{"formula": "NaLi3H4", "sg": "Pm-3m", "xc": "DFT (PBEsol)", "remark": "doubtful", "average linear thermal expansion coefficient at 300 K [×10⁻⁶ K⁻¹]": 38.31, "average Grüneisen parameter at 300 K": 1.377, "constant-pressure heat capacity at 300 K [J/(mol K)]": 131.68, "298.15 K entropy [J/(mol K)]": 106.00}
{"formula": "RuTaO₄", "sg": "I4₁md", "xc": "r²SCAN, harmonic, at constant volume", "harmonic heat capacity C_V at 298 K (r2SCAN) [J/(mol K)]": 111.0}